Simulation summary

crystal  space group  system  method  result
K2Te  Fm-3m  +4.5% axial strain in the [001] direction  r2SCAN  minimum optical phonon frequency ω_min at the Γ point (imaginary modes negative) 101.1 1/cm
RbTlAl2Cl8  R-3  -  r²SCAN shifted to the HSE06 gap + SOC  refractive index in the long-wavelength limit 1.69; high-frequency relative permittivity 2.87; n(589 nm) 1.72; long-wavelength birefringence 0.007; birefringence (λ = 589 nm) 0.008; Abbe value 38
Ag3GeP7  P2_1/m  -  r2SCAN  b-axis hole effective mass 0.37 m_0; hole mass along an axis tilted 2° from [10−1] 0.74 m_0; [101] hole mass 1.2 m_0
Y2FePtC  P4/mmm  -  r2SCAN  largest sphere-integrated spin magnetic moment 1.99 μB
Ca2BiF  P4/nmm  -  r2SCAN  minimum Ca–F interatomic distance 2.37 Å; minimum Bi–F interatomic distance 3.24 Å
layered perovskite Sr2TiO4  -  -  r2SCAN  ω_max 822 1/cm; zone-center wavenumber νLO of the highest longitudinal mode 727 1/cm; average phonon frequency ⟨ω⟩ 300 1/cm; first-moment Debye temperature 575 K; maximum phonon gap 7 1/cm; zero-point energy 55.7 meV/atom
BaGd2ZnO5  Pnma  -  r2SCAN  electron density-of-states effective mass 1.1 m_0; conduction band effective density of states Nc at 300 K 2.9e+19 cm⁻³; energy of the next same-spin conduction band above the lowest conduction band 0.11 eV; hole eff. mass 1.1 m_0; density of states effective mass of holes 1.8 m_0; effective density of states in the valence band at 300 K 6.2e+19 cm⁻³
MgSeO4  Pnma  Al incorporated on the Mg sublattice  HSE06  (+/−) defect level above the top of the valence band 4.03 eV; (+/−) defect level below the bottom of the conduction band 1.60 eV; (−/2−) defect level above the top of the valence band 4.99 eV; (−/2−) defect level below the bottom of the conduction band 0.64 eV; (2−/3−) defect level above the top of the valence band 5.16 eV; (2−/3−) defect level below the bottom of the conduction band 0.47 eV